Calculated properties

- TlCaVF6 (Imma): r²SCAN+U shifted to the HSE06 gap refractive index at long wavelengths 1.59, electronic permittivity 2.53, refractive index at 589 nm 1.61, birefringence at long wavelengths 0.046, birefringence at 589 nm 0.048, Abbe number 53
- KHgInF6 (P-31c): DFT-HSE06 calculated least direct gap 4.96 eV, calculated band gap with spin-orbit coupling 4.81 eV, calculated least direct gap with spin-orbit coupling 4.81 eV
- high-temperature hexagonal BaAl2O4, ε_[1-100] = -0.75%, uniaxial: PET-MAD-S 1.6+D3(BJ) (machine-learned potential) (remark: without LO-TO splitting) top optical phonon 967 cm-1
- Y2ScZrO (P4/mmm): DFT-r2SCAN field gradient Vzz (Zr) 0.18 ×10²¹ V/m², field gradient's asymmetry (Zr) 0.00, quadrupole coupling size (Zr) 0.758 MHz, highest NQR line (Zr) 0.227 MHz, field gradient Vzz (O) -1.76 ×10²¹ V/m², field gradient's asymmetry (O) 0.00
- Cs2K3NaCl6 (C2/m): r²SCAN+rVV10 electron mass (at 3° from the normal to the ab plane) 0.43 m_e, electron mass (across that direction) 0.45 m_e
- TmNpO4 (R-3m): DFT-HSE06 (remark: 4f levels left out) calculated least direct gap 2.87 eV
- RhCuGa6 (Cmmm): DFT-r2SCAN interband ε2 (0.5 eV) 83, interband ε2 (0.75 eV) 49, interband ε2 (1 eV) 37, interband ε2 (1.25 eV) 28, interband ε2 (1.5 eV) 25, interband ε2 (2 eV) 17
- WTeS on WSe2: r²SCAN+rVV10 with HSE06 band edges (remark: this method failed a lab check: barrier for holes) hole barrier from the lower sheet into the upper 0.768 eV
- SrCa2NpN4 (Imma): DFT-r2SCAN volume 15.5 Å³/atom
- LiSr4Si4N8F(100) surface (P4nc), terminated by SrSi over N: DFT-r2SCAN outer atoms move out from slab middle (Si) -0.15 Å, outer atoms move out from slab middle (Sr) 0.31 Å
- PrB4 (P4/mbm): DFT-r2SCAN energy of formation -0.60 eV/atom
- MnFeB(131) surface (Cmcm): DFT-r2SCAN surface energy 2.44 J/m2
- Sr2SnO4 (P4_2/ncm): DFT-r2SCAN field gradient Vzz (Sr) -5.03 ×10²¹ V/m², field gradient's asymmetry (Sr) 0.46, quadrupole coupling size (Sr) 37.1 MHz, highest NQR line (Sr) 6.08 MHz, field gradient Vzz (Sn) -7.74 ×10²¹ V/m², field gradient's asymmetry (Sn) 0.21
- C3H6BiN9O (P2_1/c): r²SCAN+rVV10 mean Bader basin volume (Bi) 17.6 Å³, mean Bader basin volume (C) 9.2 Å³, mean Bader basin volume (O) 16.1 Å³, mean Bader basin volume (N) 13.5 Å³, mean Bader basin volume (H) 6.6 Å³
- Ti2VZn (P4/mmm): r²SCAN + SOC spin magnetisation 0.45 T
- Ga15RhON15 (Cm): DFT-r2SCAN bulk modulus 190 GPa
- Pt2PbGe2 (P6_3/mmc): DFT-HSE06 volume 19.6 Å³/atom
- Ge2MoO7 (P2_1/c): r²SCAN+rVV10 net moment 0.00 μB/atom
- FeCo4Ni8 (C2/m): DFT-r2SCAN magnetisation 1.33 T, spin polarisation at Fermi level -67 %
- BaLaAuSeS2 (Cmcm): r²SCAN + SOC undoped conductivity over relaxation time (900 K) 3.5e-05 ×10¹⁸ per Ω m s
- K2CuMnCl5 (Cmc2_1): r²SCAN+U+rVV10 energy above hull 17 meV/atom, density 2.89 g/cm³
- AgAu7Sn2Sb2 (I4/mmm): DFT-r2SCAN elastic constant (C11) 96.6 GPa, elastic constant (C12) 76.0 GPa, elastic constant (C13) 63.2 GPa, elastic constant (C33) 128 GPa, elastic constant (C44) 16.2 GPa, elastic constant (C66) 27.8 GPa
- tialite (Al2TiO5), +1.5% biaxial strain parallel to (100), zero out-of-plane strain: DFT-r2SCAN static permittivity 17.8
- cubic Xe(100)/rhombohedral BaTiO3(11-20) junction: r²SCAN+rVV10 work of separation 0.170 J/m², shortest distance across 3.32 Å, interface dipole -0.236 eV
- full-Heusler MnCo2Ge, ε_[111] = +0.8%, uniaxial: DFT-HSE06 lowest optical phonon at the zone centre (negative if imaginary) 194.5 cm⁻¹
- BaSi2O2N2 (Pbcn), vanadium-on-Si substitution: r²SCAN with HSE06 band edges emission width at 300 K (hole capture at charge 0) 0.73 eV
- K2SnF6 (P4_2/mnm), Sn-119 Moessbauer spectrometry: DFT-r2SCAN isomer shift against CaSnO3 or SnO2 (Sn) -0.28 mm/s, quadrupole splitting (Sn) -0.22 mm/s, field gradient Vzz (Sn) 2.57 ×10²¹ V/m², field gradient's asymmetry (Sn) 0.56
- Ru3Si (Fm-3m): PET-OMat-S (machine-learned potential) lowest optical phonon at the zone centre (negative if imaginary) 138.7 cm⁻¹
- SrPd4Ga2Al (R-3m): DFT-r2SCAN unscreened plasma energy of free electrons 5.72 eV, least unscreened plasma energy over polarisations 3.85 eV, lowest plasmon 12.03 eV, plasmonic quality −ε1/ε2 at 633 nm 0.99, sunlight absorbed by an opaque piece 30 %, daylight through a 10 nm film 44 %
- HoPSeS3 (P-1): r²SCAN+rVV10 volume 24.3 Å³/atom
- cubic Ag2O(110) contacted by hexagonal LaCu2(10-10): r²SCAN+rVV10 with HSE06 band edges (remark: this method failed a lab check: a barrier's change between two metals on one substrate) electron barrier 0.06 eV, hole barrier 0.97 eV
- Hf2PtSi2 (P4/mbm): DFT-r2SCAN shear modulus 97.7 GPa, Young's modulus 249 GPa, Poisson ratio 0.28, density 12.4 g/cm³, hydrostatic bulk modulus 185 GPa, universal anisotropy index 0.33